Calculated properties

We ran SevenNet-l3i5 (machine-learned potential) on Pd3Pt2 [#139] (+1% biaxial strain in the (110) plane) and found that its volume per atom is 16 Å^3/atom.
When Ti2MgC [#160] is calculated with PET-OMat-S (machine-learned potential) (remark: without LO-TO splitting), the maximum zone-center phonon frequency (no LO-TO splitting) is 643 1/cm.